Calculated properties

| Formula | Space group | Method | Remark | Result |
|---|---|---|---|---|
| BiO6Ru2Ti | R3, no. 146 | DFT-PBEsol | - | volume of the conventional unit cell (hexagonal axes) 345.7 Å³; number of formula units Z 3 |
| LiNbO3-type GeO3Zn | - | DFT-r2SCAN | - | volume of the conventional unit cell (hexagonal axes) 285.9 Å³; number of formula units Z 6 |
| As5Fe4Na5O24Se | I-4c2, no. 120 | r²SCAN+rVV10 | - | volume of the conventional unit cell 1806 Å³; number of formula units Z 4; volume per atom 11.58 Å³ |
| BaKMo6Te6 | P-6, no. 174 | PET-OMAD-S (machine-learned potential) | - | volume of the conventional unit cell (14 atoms) 356.7 Å³ |
| B4CrW | P6/mmm, no. 191 | DFT-r2SCAN | - | volume of the conventional unit cell (6 atoms) 50.10 Å³ |
| SrSnNb2O8 | C2/m | HSE12s | - | volume of the conventional unit cell 394.0 Å³; number of formula units Z 2 |
| NiPdHg2 | P4/mmm | PET-OMat-S (machine-learned potential) | - | volume of the conventional unit cell (4 atoms) 67.95 Å³; volume per atom 16.99 Å³ |
| Bi2Sr2Zn | Ibam, no. 72 | PBE+D3 | - | volume of the conventional unit cell (Z = 4) 678.8 Å³ |
| Al3C3Ti | P63/mmc, no. 194 | DFT-r2SCAN | - | volume of the conventional unit cell (Z = 2) 152.9 Å³ |
| Cl4KTl | I41/a, no. 88 | DFT-r2SCAN | - | volume of the conventional unit cell 734.1 Å³; number of formula units Z 4 |
| CrGeAl2 | I4/mmm | BEEF-vdW | - | volume of the conventional unit cell 118.5 Å³; number of atoms in the cell 8 |
| N3Sc2V | P-3m1, no. 164 | DFT (LDA) | - | volume of the conventional unit cell 59.07 Å³; number of formula units Z 1 |
| SrCuSF | P4/nmm | MS-B86bl | - | volume of the conventional unit cell (Z = 2) 138.1 Å³ |
| BeCdSeTe | P3m1, no. 156 | PET-MAD-S 1.6 (machine-learned potential) | - | volume of the conventional unit cell 102.4 Å³; number of atoms in the cell 4 |
| Cd4MgS3Te2 | I-4m2, no. 119 | DFT-PBEsol | - | volume of the conventional unit cell (20 atoms) 560.0 Å³ |
| In3Sr5 | I4/mcm, no. 140 | DFT-r2SCAN | - | volume of the conventional unit cell (Z = 4) 1272 Å³ |
| CV3Zn3 | Fd-3m, no. 227 | DFT-r2SCAN | - | volume of the conventional unit cell (Z = 16) 1363 Å³ |
| Sc4Ag2ZnCd | C2/m | PET-OMat-S (machine-learned potential) | - | volume of the conventional unit cell 654.5 Å³; number of formula units Z 4 |
| Ba2RuO2Se2 | C2/m | DFT-r2SCAN | - | volume of the conventional unit cell 311.1 Å³; number of formula units Z 2 |
| CCuN | P6mm, no. 183 | r²SCAN+D3(BJ) | doubtful: it relaxed to a cell whose proportions differ from the given one's by over 8% | volume of the conventional unit cell 44.32 Å³; number of atoms in the cell 3; volume per atom 14.77 Å³ |
| PdPtSi3 | P63mc | DFT-r2SCAN | - | volume of the conventional unit cell (10 atoms) 158.9 Å³ |
| HfMg6Y | Cmmm, no. 65 | DFT-r2SCAN | - | volume of the conventional unit cell 372.5 Å³; number of formula units Z 2 |
| Al3GeLa2 | Pmm2, no. 25 | DFT-HSE06 | - | volume of the conventional unit cell (Z = 1) 146.4 Å³; volume per atom 24.40 Å³ |
| KLiS2O7 | P2 | DFT-HSE06 | - | volume of the conventional unit cell 184.2 Å³; number of atoms in the cell 11 |